DFT results

According to PBEsol, AuRbSe (Cmcm, #63) has a distance from Rb to its farthest first-shell neighbor of 4.076 angstrom.